PBEsol run on trigonal intermetallic NaLiBe2Bi2 (P-3m1, #164) finished: cell volume V = 124.6 Å³, number of atoms in the cell = 6